Formula & Symmetry & System & Theory & Remark & Result \\
\hline
orthorhombic CdCu₂GeS₄ & - & - & r2SCAN & signs depend on the cell's orientation & second-harmonic coefficient (d33) 33.7 pm/V; second-harmonic coefficient (d32) -16.3 pm/V; second-harmonic coefficient (d31) -4.35 pm/V \\
CaY₂Pd₃Al₃ intermetallic & Amm2 & - & r2SCAN & - & shear modulus 28.8 GPa; Young's modulus 78.0 GPa; Poisson ratio 0.35; density 5.71 g/cm³; hydrostatic bulk modulus 87.9 GPa; universal anisotropy index 1.7 \\
URbO₃I & P2₁/m & - & r²SCAN+rVV10 & - & electron effective mass 21.00 m_e \\
lithium gallium sulfide LiGaS₂ & I-42d & - & WC & - & bulk modulus 45 GPa \\
C16H15FN2O4 & P-1 & - & r²SCAN+rVV10 & - & energy above hull 262 meV/atom; cohesive energy 5.01 eV/atom; density 1.43 g/cm³ \\
X1-Lu₂SiO₅ & - & Mg_Lu defect, 4e (0.03, 0.12, 0.23), under optimal growth conditions for forming this defect & r²SCAN with HSE06 band edges & further charges may be stable & formation energy with Fermi level in mid gap -0.26 eV \\
rock-salt SrTe & Fm-3m & I on Te's site & r²SCAN+rVV10 with HSE06 band edges & - & transition level above valence band (+1/0) 2.40 eV; transition level below conduction band (+1/0) 0.05 eV \\
CuSO4 & Pnma & at 600 K & r2SCAN & - & lattice thermal conductivity within one 100 nm grain (a) 1.6 W/(m K); lattice thermal conductivity within one 100 nm grain (b) 1.4 W/(m K); lattice thermal conductivity within one 100 nm grain (c) 1.2 W/(m K) \\
BaLa4Cr4TiO15 & C2/c & - & r²SCAN+U & - & electron effective mass 3.80 m_e \\
Zn₄HgS₃Te₂ & Imm2 & - & Stillinger-Weber (force field) & - & lowest optical phonon at the zone centre (negative if imaginary) 41.73 cm⁻¹ \\
thallium strontium uranium chloride TlSrUCl₆ & P-31c & - & r²SCAN+U & - & sizes of spin moments (with spin-orbit coupling, U) 2.61 μB; net spin moment (with spin-orbit coupling) 2.90 μB per formula unit \\
YCeO₂Te & I4mm & - & HSE06 & - & calculated least direct gap 2.55 eV \\